Computed values

Q: What does r2SCAN meta-GGA give for Ce$_6$Si$_4$S$_{17}$ (P$\bar{1}$)?
A: The magnetisation μ$_{0M}$ is 0.036 T.

Q: What does r²SCAN+U give for Ca$_3$Mg$_2$V$_3$O$_{12}$ (I4$_1$/acd)?
A: The magnetisation μ$_{0M}$ is 0.049 T.

Task: estimate the r2SCAN meta-GGA result for CoPd$_5$P (P4/mmm).
Answer: magnetisation μ$_{0M}$ 0.33 T and spin polarisation at the Fermi level 13 %

Q: What does r2SCAN meta-GGA give for FeIr3 (I4/mmm)?
A: The magnetisation μ$_{0M}$ is 0.75 T and the spin polarisation at the Fermi level is 1 %.

Q: What does r²SCAN+U give for Nb$_3$V(PO$_4$)$_6$ (P1)?
A: The magnetisation μ$_{0M}$ is 0.048 T.

Task: estimate the r2SCAN meta-GGA result for Ni$_5$Pd$_{12}$Pt (C2/m).
Answer: magnetisation μ$_{0M}$ 0.42 T and spin polarisation at the Fermi level -68 %

Task: estimate the r2SCAN meta-GGA result for Ni$_3$Cu (R$\bar{3}$m).
Answer: magnetisation μ$_{0M}$ 0.43 T and spin polarisation at the Fermi level -66 %

Q: What does r2SCAN meta-GGA give for Sc2ZrGa (P4/mmm)?
A: The magnetisation μ$_{0M}$ is 0.30 T and the spin polarisation at the Fermi level is 6 %.

Q: What does r2SCAN meta-GGA give for Ti$_{11}$Ni$_4$Zn$_9$ (Cmmm)?
A: The magnetisation μ$_{0M}$ is 0.20 T and the spin polarisation at the Fermi level is 5 %.

Task: estimate the r2SCAN meta-GGA result for Eu2GeOsO8 (C2).
Answer: magnetisation μ$_{0M}$ 1.07 T and spin polarisation at the Fermi level 100 %

Q: What does r2SCAN meta-GGA give for Fr2NaYbF6 (Fm-3m)?
A: The magnetisation μ$_{0M}$ is 0.062 T.

Q: What does r2SCAN meta-GGA give for TaFeIrPt (Pmmm)?
A: The magnetisation μ$_{0M}$ is 0.39 T and the spin polarisation at the Fermi level is -48 %.